Within DFT-PBEsol, In3Ga2Al2Sb7 in I-4m2 is found to have a volume of the conventional unit cell (28 atoms) of 874.9 Å³.
PtNiGeSi in Pmn21 was studied in DFT-PBEsol, where its unit cell volume (Z = 2) equals 112.8 Å³ and its volume per atom equals 14.11 Å³.
Within DFT (r2SCAN), Na₂LiAlCl₆ (sodium lithium aluminum chloride) in P2₁/c is found to have a unit cell volume of 411.4 Å³, a number of formula units Z of 2 and a volume per atom of 20.57 Å³.
Within DFT-PBE, TaNbN (tantalum niobium nitride) in Cm is found to have a volume of the unit cell (Z = 6) of 243.2 Å³.
intermetallic Pt₂Pb₅ in R-3m was studied in DFT (r2SCAN), where its unit-cell volume (hexagonal axes) equals 566.5 Å³ and its number of formula units Z equals 3.
KBiHf₂O₆ (potassium bismuth hafnium oxide) in R3 was studied in HSE12s, where its unit cell volume (hexagonal axes, 30 atoms) equals 414.5 Å³ and its volume per atom equals 13.82 Å³.
Ni₂TeSe₃ in P2₁ was studied in DFT (r2SCAN), where its unit cell volume equals 233.0 Å³ and its number of formula units Z equals 2.
BaLuCuSe₃ (barium lutetium copper selenide) in Cmcm was studied in WC, where its unit cell volume equals 588.4 Å³, its number of formula units Z equals 4 and its volume per atom equals 24.52 Å³.
TiNiSi₂ (titanium nickel silicide) in Pmn2₁ was studied in PET-OMat-S (machine-learned potential), where its unit cell volume equals 104.6 Å³ and its number of atoms in the cell equals 8.
Within PET-OMAD-S (machine-learned potential), Au3AgCu2Sn2 in Pm is found to have a conventional cell volume (Z = 1) of 136.9 Å³.
Within DFT (LDA), Ca2Pd in I4/mcm is found to have a conventional cell volume (Z = 4) of 301.9 Å³ and a volume per atom of 25.15 Å³.
La₇Nb₁₆N₃₂ (lanthanum niobium nitride) in Pm was studied in DFT (r2SCAN), where its conventional cell volume equals 701.2 Å³ and its number of atoms in the cell equals 55.
Within PET-OMat-S (machine-learned potential), intermetallic LaLu₃Co₂Sn₅ in Cm is found to have a cell volume V of 516.2 Å³ and a number of formula units Z of 2.
Cs₂Mn₃S₄ (cesium manganese sulfide) in Ibam was studied in hybrid DFT (HSE06), where its volume of the conventional unit cell (Z = 4) equals 990.0 Å³.
kesterite Cu2ZnSnSe4 in I-4 was studied in PET-OMAD-S+D3(BJ) (machine-learned potential), where its conventional cell volume equals 349.8 Å³, its number of formula units Z equals 2 and its volume per atom equals 21.86 Å³.
ordered Cs₀.₂Rb₀.₈Br in I4/mmm was studied in r2SCAN+D3(BJ), where its volume of the conventional unit cell (20 atoms) equals 841.5 Å³.